First-principles data

Crystal	Space group	Functional	Result
Sc2SiGeO7	Cm	SevenNet-l3i5 (machine-learned potential)	volume of the unit cell 271.2 Å³; number of atoms in the cell 22; volume per atom 12.33 Å³
Mg2Zn3O5	I4/mmm	LDA	volume of the unit cell (20 atoms) 185.3 Å³
ordered K₀.₅Na₀.₅Ag₂VO₄	P-1	r2SCAN+rVV10	volume of the unit cell 240.5 Å³; number of atoms in the cell 16; volume per atom 15.03 Å³
Hf₄NbMo	Cmmm	HSE	volume of the unit cell (12 atoms) 246.0 Å³
ScNi₂Si₂	I4/mmm	r²SCAN	volume of the unit cell (Z = 2) 137.1 Å³
ZrTaSi₂	Pmc2₁	GGA-PBE	volume of the unit cell 131.7 Å³; number of atoms in the cell 8
rutile ZnF₂	P4₂/mnm	r2SCAN+rVV10	volume of the unit cell (6 atoms) 68.40 Å³
BaSrPtZn	R3m	r²SCAN	volume of the unit cell (hexagonal axes) 424.5 Å³; number of atoms in the cell 12; volume per atom 35.37 Å³
Mn2Fe2AlB4	Immm	r²SCAN	volume of the unit cell (18 atoms) 157.3 Å³
Ti₄RhAu₃	I4/mmm	HSE12	volume of the unit cell (16 atoms) 254.2 Å³
TiAg3Zn4	P4/mmm	r²SCAN	volume of the unit cell 124.2 Å³; number of formula units Z 1
Mg3ZnSn2O8	P-3m1	r²SCAN	volume of the unit cell 168.0 Å³; number of formula units Z 1
Ag₇In₃	C2	GGA-PBE	volume of the unit cell (Z = 2) 387.3 Å³
Tl4In4I3ClBr4	I4mm	LDA	volume of the unit cell (32 atoms) 966.9 Å³
YPt₂Pb₂	I4/mmm	PET-OMat-S (machine-learned potential)	volume of the unit cell (Z = 2) 250.7 Å³
ordered Sc₀.₅Ga₀.₅N	R3m	HSE06+D3	volume of the unit cell (hexagonal axes, 12 atoms) 150.8 Å³